Compound, Space group, Case, measured, Method, Remark, net magnetic moment μ [Bohr magnetons per atom]
Pd2Tl2O5, P4_2/mmc, -, -, r²SCAN, the magnetic order is undecided, 0.04
Ag5Ni4, I4/mmm, -, -, GGA-PBEsol, -, 0.15
GdBaNa2F8, I-4m2, -, -, r²SCAN, -, 0.50
Fe3N2, I4/mmm, -0.75% uniaxial strain along [100], -, HSE06, not the ground state, 0.00
HgZn2Se3, Imm2, -, -, r²SCAN, -, 0.00
Ta4K3RbO12, Im-3m, -, -, r²SCAN, -, 0.00
CdVBr4, C2/m, spins up-up-down, -, HSE06+D3(BJ), -, 0.17
L12 Ni3Fe, Pm-3m, -, "saturation moment per atom 1.2 μB (Cu3Au type, ordered, approximate)", vdW-DF-cx, -, 1.19
TaTe5, Cmcm, -, -, optB86b-vdW, -, 0.00
Ni3PtO2(BO3)2, C2/m, -, -, r2SCAN+U, -, 0.00
orthorhombic CuSrO2, -, -1% uniaxial strain along [010], -, HISS, -, 0.25
Cu4Co5Ge2Sb, P3m1, -, -, r²SCAN, -, 0.54
2H-CrCuO2, -, -, -, r2SCAN+U, -, 0.00
V2MnK2O7, C2/c, -, -, r2SCAN+rVV10, -, 0.00
NiBBi, Pnma, -, -, r2SCAN+rVV10, -, 0.00
AlIr4Hf3, P4/mmm, -, -, GGA-PBEsol, -, 0.00
CsKNpF6, P-31c, -, -, r2SCAN+U, -, 0.33
Ni3MnN, Pm-3m, -, -, r²SCAN, -, 1.08
Sc9CsTe12, Cm, -, -, r2SCAN+rVV10, the magnetic order is undecided, 0.05
In2GeTe4, I-4, -, -, r2SCAN+rVV10, -, 0.00
Fe2Pd3Co4, C2/m, -, -, HSE06, -, 1.68
Sc2PdPtBiSb, I212121, -, -, HSE06, -, 0.00
CuSO4, Pnma, -, -, r²SCAN, -, 0.00
Os2FeTi5O, P4/mmm, -, -, r²SCAN, the magnetic order is undecided, 0.02